compound, space group, theory, E_form [eV per atom]
SrPd₆Al₁₂, R-3m, r2SCAN, -0.63